| Compound | Symmetry | Case | Functional | Remark | Calculated band gap [eV] |
|---|---|---|---|---|---|
| Ni₂FeGeO₆ | No. 1 | - | HSE06 | - | 2.05 |
| Cu₂GeS₂Se | No. 44 | - | GAM | doubtful: so small a gap may close between the k-points | 0.07 |
| Sr₄Pd₄SbAs₃ | No. 44 | - | PBEsol | - | 0.00 |
| Na₆Co(SO₄)₄·4H₂O | No. 2 | - | r2SCAN+U | - | 4.01 |
| BaSc₂Te₄O₁₂ | No. 2 | uniaxially strained by -2.4% along [100] | sX-LDA | - | 4.44 |
| Mg₂PtPd₃ | No. 65 | (100) surface plane, 4.0 Å thick layer | HSE06 | - | 0.00 |
| Ti₁₀FeAs₅ | No. 97 | - | r2SCAN | - | 0.00 |
| C₇H₁₃Cl₂Mo₂NO₆ | No. 2 | - | HSE06 | - | 3.33 |
| ScCoFeGe₂ | No. 119 | -0.75% biaxial strain parallel to (001) | HSE06 | - | 0.00 |
| Li₄Lu₂O₅ | No. 65 | - | HSE06 | - | 4.42 |
| TiZn | No. 129 | keeping the TiAg lattice | r2SCAN+D3(BJ)-ATM | - | 0.00 |
| GaAlN₂ | No. 166 | at a pressure of 3 GPa | HSE06 | - | 3.52 |
| Mo₂W₂S₇Te | No. 156 | [11-20] axis strained by +1.6%, remaining dimensions unchanged | HSE06+D3 | - | 0.77 |
| Rb₂Pa₂USe₆ | No. 12 | - | HSE06 | - | 0.00 |
| Be₂Zn₃CdSe₂Te₄ | No. 5 | - | PBEsol0 | - | 2.65 |
| SrMg₂(PO₄)₂ | No. 147 | - | HSE06 | - | 6.71 |
| Ag₂Cu₃Al₂ | No. 12 | - | BEEF-vdW | - | 0.00 |
| tricalcium aluminate | No. 139 | - | HSE06 | - | 4.22 |
| AgCNTe | No. 58 | - | M06-SX | - | 3.01 |
| Pb₇S₃SeTe₃ | No. 160 | - | HSE06 | - | 0.71 |
| SrCaNCl | No. 74 | - | HSE06 | - | 2.45 |
| Ce3WO6Cl3 | P63/m | - | HSE06 | - | 2.90 |
| Ac₂FeInO₆ | No. 12 | - | HSE06 | - | 3.45 |
| Li₂ZnTi₃O₈ | No. 198 | - | r2SCAN50 | - | 8.44 |
| Ti₃Pd₅ | No. 123 | - | WC | - | 0.00 |
| TaMo₃ | No. 71 | - | PBEsol | - | 0.00 |
| Rb2Li2HfO4 | C2/m | - | HSE06 | - | 5.38 |
| Zn₂Ga₃MoO₈ | No. 95 | - | HSE06 | - | 2.13 |
| yttrium oxybromide | No. 129 | - | r2SCAN+D3(BJ) | - | 4.95 |
| CrB-type calcium monosilicide | - | - | PBEsol+D3 | - | 0.00 |
| Ru-1212 | No. 127 | - | HSE06 | - | 0.00 |
| NaFeP₂O₆F₂ | No. 14 | - | HSE06 | - | 4.08 |